CuBe3CoO5 (R3m) | r2SCAN+U | net magnetization: 0.00 Bohr magnetons per atom